Simulation summary

IrInSn [F-43m], (111) surface by RPBE (remark: on the In side of (111), nearest to Ir) => dissociative chemisorption energy of CH4 with fragments on neighbouring sites at the RPBE level 1.35 eV
LaPdGa3 [I4mm], (112)-oriented surface by RPBE => dissociative chemisorption energy of CH4 with fragments on neighbouring sites at the RPBE level 1.04 eV
PuZrSb [I4/mmm], (001)-oriented surface by RPBE (remark: on (001), nearest to Pu) => dissociative chemisorption energy of CH4 with fragments on neighbouring sites at the RPBE level 0.83 eV